Crystal, Space group, Method, Result
Fe₂Co₃Pt, Cmmm, MACE-MPA-0 (machine-learned potential), cell volume V 148.8 Å³; number of atoms in the cell 12
BaGaSnH, P3m1, r2SCAN+rVV10, cell volume V (Z = 1) 95.20 Å³
Cs₇Mn₂F₁₁, Cmmm, r2SCAN+U, cell volume V 902.4 Å³; number of atoms in the cell 40
ZrMo₂C₃, P6₃/mmc, DFT (LDA), cell volume V 128.2 Å³; number of atoms in the cell 12
Ca₃LaAlAs₄, Cc, DFT-r2SCAN, cell volume V (Z = 16) 3787 Å³
Al₃O₄, C2, DFT-r2SCAN, cell volume V (Z = 8) 505.7 Å³
HfZr₂ZnO, Cmc2₁, DFT-HSE06, cell volume V (Z = 4) 334.4 Å³
GaBP₂, R3m, PBEsol+D3, cell volume V (hexagonal axes) 188.4 Å³; number of formula units Z 3
HfTi3Mo2, Imm2, DFT-PBE, cell volume V 212.3 Å³; number of atoms in the cell 12; volume per atom 17.69 Å³
ordered Hf₀.₂₅Ti₀.₇₅C, Cmmm, DFT-r2SCAN, cell volume V (16 atoms) 172.1 Å³
ordered In₀.₅Ga₀.₅N, I4̄2d, DFT-PBE, cell volume V (16 atoms) 220.2 Å³
InGa₆As₇, R3m, GFN1-xTB (tight binding), "cell volume V (hexagonal axes, 42 atoms) 1015 Å³"
Ba2Pt4ZnSn3, P-4m2, DFT-r2SCAN, cell volume V (10 atoms) 235.8 Å³
ZrPtGa2, Cmcm, DFT-r2SCAN, cell volume V 268.8 Å³; number of atoms in the cell 16
ordered TiW₀.₅Mo₁.₅Re₂, R3̄m, DFT-r2SCAN, cell volume V (hexagonal axes) 456.0 Å³; number of atoms in the cell 30; volume per atom 15.20 Å³
tetragonal KNbO₃, -, DFT-HSE06, cell volume V 64.88 Å³; number of formula units Z 1
ZrGa₃, I4/mmm, DFT-r2SCAN, cell volume V 137.6 Å³; number of atoms in the cell 8; volume per atom 17.20 Å³
Mg₃Ga₂Te₄O₁₈, P321, r2SCANh, cell volume V (27 atoms) 291.9 Å³
AgOCN, P21/m, r2SCAN+rVV10, cell volume V 112.2 Å³; number of formula units Z 2
K₄Ba₄Hg₄BiSb₃, P4̄3m, SevenNet-l3i5 (machine-learned potential), cell volume V 615.0 Å³; number of atoms in the cell 16; volume per atom 38.44 Å³
Ti2O, Pnnm, DFT-HSE06, cell volume V (6 atoms) 71.13 Å³
B2Te5, I4/m, r2SCAN+D4, cell volume V (14 atoms) 372.9 Å³
perovskite YTiO₃, Pnma, r2SCAN+D3, cell volume V 227.8 Å³; number of atoms in the cell 20
CeNdAl2O6, R32, r2SCAN+U, cell volume V (hexagonal axes) 320.4 Å³; number of atoms in the cell 30; volume per atom 10.68 Å³